First-principles data

GaNH2 (P3m1)
functional: r2SCAN+rVV10
effective mass of electrons in the (001) plane: 0.29 m0
m_e*[001]: 0.37 m0

VCoAs (Pnma)
functional: r2SCAN
electron effective mass m_e* along the b direction: 2.5 m0
m_e*[001]: 2.9 m0
electron effective mass along a: 3.8 m0

C15H9Br2NO3 (P-1)
functional: r2SCAN+rVV10
m_e* (6° from [110]): 5.0 m0
m_e* (10° from [1−10]): 8.8 m0

C12H12Cl2N2Zn (P21/m)
functional: r2SCAN+rVV10
electron effective mass m_e* along the b direction: 4.6 m0
electron mass 2° off the c-axis: 36 m0

NaTlSrF6 (P-31c)
functional: r2SCAN
effective mass of electrons in the (001) plane: 0.87 m0
m_e*[001]: 0.92 m0

Ag2Sc2US6 (C2/m)
functional: r2SCAN
m_e* (17° from [101]): 14 m0
electron effective mass m_e* along the b direction: 23 m0
m_e* (19° from [10−1]): 26 m0

TeO3 (R-3c)
functional: r2SCAN
effective mass of electrons in the (001) plane: 0.63 m0
m_e*[001]: 0.45 m0

NaCaScBr6 (P-31c)
functional: r2SCAN+rVV10
effective mass of electrons in the (001) plane: 6.3 m0
m_e*[001]: 36 m0

NaNb2O4(PO4) (P212121)
functional: r2SCAN
electron effective mass along a: 0.86 m0
electron effective mass m_e* along the b direction: 1.9 m0

Cs2Li2SiO4 (P-1)
functional: r2SCAN
m_e* (20° from [110]): 0.40 m0
m_e* (15° from [011]): 0.67 m0
m_e* (18° from [1−10]): 0.69 m0

Y4Al2O9 (P21/c)
functional: r2SCAN
effective mass of electrons at an angle of 33° to the normal of the ab plane: 0.49 m0
electron effective mass m_e* along the b direction: 0.51 m0
electron effective mass along a direction 33° from [100]: 0.54 m0

La3AlTe6 (Cmc21)
functional: r2SCAN+rVV10
electron effective mass along a: 0.30 m0
electron effective mass m_e* along the b direction: 1.4 m0
m_e*[001]: 2.5 m0

InCrSe3 (Cmc21)
functional: r2SCAN+rVV10
electron effective mass along a: 5.0 m0
m_e*[001]: 20 m0
electron effective mass m_e* along the b direction: 20 m0

SrMg2(PO4)2 (P-3)
functional: r2SCAN
effective mass of electrons in the (001) plane: 0.51 m0
m_e*[001]: 0.54 m0

CuInTeO6 (P42nm)
functional: r2SCAN
effective mass of electrons in the (001) plane: 3.6 m0
m_e*[001]: 21 m0

KTl3Be2F8 (P-3m1)
functional: r2SCAN
effective mass of electrons in the (001) plane: 0.53 m0
m_e*[001]: 0.55 m0